Calculated properties

With r2SCAN+U, we obtain for La3AgMn4O12 [P2] an Ag 4d PDOS at EF (states/eV/Ag atom) of 0.022, a La 5d PDOS at EF (states/eV/La atom) of 0.006, a La 4f PDOS at EF (states/eV/La atom) of 0.002, a Mn 3d PDOS at EF (states/eV/Mn atom) of 0.32 and an O 2p PDOS at EF (states/eV/O atom) of 0.071.
With DFT (r2SCAN), we obtain for intermetallic TiCo2Au [P4/mmm] a Ti 3d PDOS at EF (states/eV/Ti atom) of 0.16, a Co 3d PDOS at EF (states/eV/Co atom) of 0.47 and an Au 5d PDOS at EF (states/eV/Au atom) of 0.061.
With DFT (r2SCAN), we obtain for intermetallic MgTiIn [Pmmn] a Ti 3d PDOS at EF (states/eV/Ti atom) of 0.74, an In 5s PDOS at EF (states/eV/In atom) of 0.045 and an In 5p PDOS at EF (states/eV/In atom) of 0.24.
Calculations on intermetallic NiPd4Zn [P4/mmm] with DFT (r2SCAN) yield a Ni 3d PDOS at EF (states/eV/Ni atom) of 1.07, a Pd 4d PDOS at EF (states/eV/Pd atom) of 0.39 and a Zn 3d PDOS at EF (states/eV/Zn atom) of 0.007.
Calculations on SrAg2BiSb (strontium silver bismuth antimonide) [P4/nmm] with r2SCAN+rVV10 yield a Sr 4d PDOS at EF (states/eV/Sr atom) of 0.14, an Ag 4d PDOS at EF (states/eV/Ag atom) of 0.059, a Bi 6s PDOS at EF (states/eV/Bi atom) of 0.046, a Bi 6p PDOS at EF (states/eV/Bi atom) of 0.45, a Sb 5s PDOS at EF (states/eV/Sb atom) of 0.010 and a Sb 5p PDOS at EF (states/eV/Sb atom) of 0.37.
With DFT (r2SCAN), we obtain for Ca2Pt2Ga3Ge [Cm] a Ca 3d PDOS at EF (states/eV/Ca atom) of 0.30, a Pt 5d PDOS at EF (states/eV/Pt atom) of 0.21, a Ga 4s PDOS at EF (states/eV/Ga atom) of 0.048, a Ga 4p PDOS at EF (states/eV/Ga atom) of 0.34, a Ge 4s PDOS at EF (states/eV/Ge atom) of 0.040 and a Ge 4p PDOS at EF (states/eV/Ge atom) of 0.32.
Calculations on intermetallic LaCo2Ga2 [I4/mmm] with DFT (r2SCAN) yield a La 5d PDOS at EF (states/eV/La atom) of 0.67, a La 4f PDOS at EF (states/eV/La atom) of 0.077, a Co 3d PDOS at EF (states/eV/Co atom) of 0.63, a Ga 4s PDOS at EF (states/eV/Ga atom) of 0.053 and a Ga 4p PDOS at EF (states/eV/Ga atom) of 0.31.
With DFT (r2SCAN), we obtain for intermetallic HfPd2Cu [Pmmn] a Hf 5d PDOS at EF (states/eV/Hf atom) of 0.73, a Pd 4d PDOS at EF (states/eV/Pd atom) of 0.13 and a Cu 3d PDOS at EF (states/eV/Cu atom) of 0.088.